Calculated properties

Ga3RhIr2Zr3 (space group P-62m) by OFR2 → unit cell volume 151.3 Å³, number of formula units Z 1
WGeSi (space group Cm) by DFT-r2SCAN → unit cell volume (Z = 8) 341.8 Å³
Ho2AlSn2 (space group P4/mbm) by DFT-r2SCAN → unit cell volume (Z = 2) 247.2 Å³, volume per atom 24.72 Å³
TiSm3Sb5 (space group P6_3/mcm) by DFT-r2SCAN → unit cell volume (18 atoms) 472.5 Å³, volume per atom 26.25 Å³
Cu2SnSiF12 (space group P-1) by DFT-PBEsol → unit cell volume 194.3 Å³, number of formula units Z 1
CdLi3 (space group Fm-3m) by PW91 → unit cell volume (Z = 4) 294.1 Å³
SnVTa (space group Imma) by DFT-PBEsol → unit cell volume (Z = 4) 204.9 Å³
TiHfS4 (space group C2/c) by PET-OMat-S+D3(BJ) (machine-learned potential) → unit cell volume 477.8 Å³, number of atoms in the cell 24
PbTiS3 (space group P4mm) by DFT (LDA) (remark: doubtful: it relaxed to a cell whose proportions differ from the given one's by over 8%) → unit cell volume (5 atoms) 108.2 Å³, volume per atom 21.65 Å³
PtV3S7Te (space group R3m) by DFT-r2SCAN → unit cell volume (hexagonal axes) 702.6 Å³, number of formula units Z 3
IrAuTe4 (space group P2/m) by r²SCANh → unit cell volume 164.6 Å³, number of formula units Z 1, volume per atom 27.44 Å³
alpha-copper(II) orthovanadate by r²SCAN+U → unit cell volume (Z = 1) 155.1 Å³
Pt3SrB (space group P4mm) by PET-OMat-S (machine-learned potential) → unit cell volume 84.60 Å³, number of formula units Z 1, volume per atom 16.92 Å³
L10 platinum manganese by PET-OMat-S (machine-learned potential) (remark: not the ground state) → unit cell volume (Z = 1) 29.97 Å³
Ru4GeSi (space group P4/mmm) by DFT-PBEsol → unit cell volume (6 atoms) 89.27 Å³
ZnCd2SeTe2 (space group Cm) by DFT-PBEsol → unit cell volume 356.5 Å³, number of formula units Z 2
MoCuO3 (space group R-3c) by r²SCAN+U → unit cell volume (hexagonal axes) 321.9 Å³, number of formula units Z 6
NiMnAgF6 (space group P4_2nm) by PBE+U → unit cell volume (Z = 2) 240.3 Å³, volume per atom 13.35 Å³
PtCoSe2 (space group R-3m) by PET-OMAD-S (machine-learned potential) → unit cell volume (hexagonal axes, Z = 3) 206.5 Å³
Na2IrN (space group P3112) by DFT-r2SCAN → unit cell volume (Z = 12) 846.2 Å³, volume per atom 17.63 Å³
PtNi3Sc2Si4 (space group P-4m2) by DFT-r2SCAN → unit cell volume 141.8 Å³, number of formula units Z 1
GaGeTe (space group P-3m1) by r²SCAN+rVV10 → unit cell volume (12 atoms) 332.5 Å³, volume per atom 27.71 Å³
CaNdMg4Sb4 (space group P-3m1) by r²SCAN+rVV10 → unit cell volume 280.0 Å³, number of atoms in the cell 10
SnSiO4 (space group I4_1/a) by rigid-ion Morse (force field) → unit cell volume (24 atoms) 243.5 Å³
AlV3 (space group Cmcm) by HSEsol → unit cell volume 211.8 Å³, number of formula units Z 4
TiTa3Cr8 (space group R3m) by DFT-r2SCAN → unit cell volume (hexagonal axes, 36 atoms) 487.4 Å³
ReGe (space group P2_13) by DFT-PBEsol → unit cell volume (8 atoms) 116.4 Å³
VFrI3 (space group P6_3/mmc) by r²SCAN+U+rVV10 → unit cell volume (Z = 2) 392.0 Å³, volume per atom 39.20 Å³
Ca8Pt7SnF48 (space group R-3) by r²SCAN0 → unit cell volume (hexagonal axes, 192 atoms) 2893 Å³
Fe3Mn4Zr2C3 (space group C2/c) by DFT-r2SCAN → unit cell volume 569.8 Å³, number of atoms in the cell 48, volume per atom 11.87 Å³
argutite (germanium(IV) oxide) by PET-OMat-S+D3(BJ) (machine-learned potential) → unit cell volume 57.54 Å³, number of formula units Z 2
ZrRuAs (space group P-62m) by DFT-r2SCAN → unit cell volume 147.7 Å³, number of formula units Z 3